Calculated properties

formula	space group	method	result
LiMgCd6	P-6m2	DFT-r2SCAN	plasma energy ħω_p 6.53 eV; Fermi-surface rms average of vF 11.2 ×10⁵ m/s; ρ0 × λ 13.6 ×10⁻¹⁶ Ω m²; minimum plasma frequency 6.51 eV; largest principal plasma frequency 6.56 eV; ρλ product along the best axis 13.6 ×10⁻¹⁶ Ω m²
In3Pd4Sc	I4/mmm, no. 139	DFT-r2SCAN	plasma energy ħω_p 5.48 eV; Fermi-surface rms average of vF 7.75 ×10⁵ m/s; ρ0 × λ 13.2 ×10⁻¹⁶ Ω m²; minimum plasma frequency 3.94 eV; largest principal plasma frequency 6.10 eV; ρλ product along the best axis 11.0 ×10⁻¹⁶ Ω m²
SnY	Pnma, no. 62	DFT-r2SCAN	plasma energy ħω_p 3.42 eV; Fermi-surface rms average of vF 5.32 ×10⁵ m/s; ρ0 × λ 22.7 ×10⁻¹⁶ Ω m²; minimum plasma frequency 1.97 eV; largest principal plasma frequency 5.06 eV; ρλ product along the best axis 10.3 ×10⁻¹⁶ Ω m²
CaGa5Ni	P4/mmm, no. 123	DFT-r2SCAN	plasma energy ħω_p 5.78 eV; Fermi-surface rms average of vF 8.56 ×10⁵ m/s; ρ0 × λ 13.6 ×10⁻¹⁶ Ω m²; minimum plasma frequency 4.87 eV; largest principal plasma frequency 6.18 eV; ρλ product along the best axis 12.1 ×10⁻¹⁶ Ω m²
CuSi2Sr	P21/m, no. 11	DFT-r2SCAN	plasma energy ħω_p 3.55 eV; Fermi-surface rms average of vF 6.06 ×10⁵ m/s; ρ0 × λ 25.4 ×10⁻¹⁶ Ω m²; minimum plasma frequency 2.29 eV; largest principal plasma frequency 4.98 eV; ρλ product along the best axis 13.7 ×10⁻¹⁶ Ω m²
N3OSn4Ti8	P-3m1, no. 164	DFT-r2SCAN	plasma energy ħω_p 4.63 eV; Fermi-surface rms average of vF 3.99 ×10⁵ m/s; ρ0 × λ 10.8 ×10⁻¹⁶ Ω m²; minimum plasma frequency 2.59 eV; largest principal plasma frequency 5.37 eV; ρλ product along the best axis 7.88 ×10⁻¹⁶ Ω m²
AlCuMgPd	F-43m, no. 216	DFT-r2SCAN	plasma energy ħω_p 8.26 eV; Fermi-surface rms average of vF 11.6 ×10⁵ m/s; ρ0 × λ 8.39 ×10⁻¹⁶ Ω m²
Sc5IrAu4	P4/mmm	DFT-r2SCAN	plasma energy ħω_p 5.25 eV; Fermi-surface rms average of vF 5.73 ×10⁵ m/s; ρ0 × λ 10.7 ×10⁻¹⁶ Ω m²; minimum plasma frequency 4.50 eV; largest principal plasma frequency 5.59 eV; ρλ product along the best axis 9.48 ×10⁻¹⁶ Ω m²
Al2CuIr2MnV2	P-4m2, no. 115	DFT-r2SCAN	plasma energy ħω_p 1.93 eV; Fermi-surface rms average of vF 2.16 ×10⁵ m/s; ρ0 × λ 31.7 ×10⁻¹⁶ Ω m²; minimum plasma frequency 1.92 eV; largest principal plasma frequency 1.94 eV; ρλ product along the best axis 30.6 ×10⁻¹⁶ Ω m²
Nb2Se4V	C2/m, no. 12	DFT-r2SCAN	plasma energy ħω_p 1.59 eV; Fermi-surface rms average of vF 2.52 ×10⁵ m/s; ρ0 × λ 52.8 ×10⁻¹⁶ Ω m²; minimum plasma frequency 1.01 eV; largest principal plasma frequency 2.17 eV; ρλ product along the best axis 32.0 ×10⁻¹⁶ Ω m²
Mn2AlB2	P4/mbm	DFT-r2SCAN	plasma energy ħω_p 1.32 eV; Fermi-surface rms average of vF 1.91 ×10⁵ m/s; ρ0 × λ 60.2 ×10⁻¹⁶ Ω m²; minimum plasma frequency 1.07 eV; largest principal plasma frequency 1.72 eV; ρλ product along the best axis 38.2 ×10⁻¹⁶ Ω m²
Zr3Cr2Ga6	Pmmn	DFT-r2SCAN	plasma energy ħω_p 1.88 eV; Fermi-surface rms average of vF 2.11 ×10⁵ m/s; ρ0 × λ 31.7 ×10⁻¹⁶ Ω m²; minimum plasma frequency 1.82 eV; largest principal plasma frequency 1.91 eV; ρλ product along the best axis 28.2 ×10⁻¹⁶ Ω m²